Simulation summary

DFT-r2SCAN predicts that rhombohedral BTO has a static permittivity of 39. As measured, BaTiO3 (R3m) has a static permittivity of 500 (trigonal perovskite, 173 to 203 K, approximate, below 100 MHz).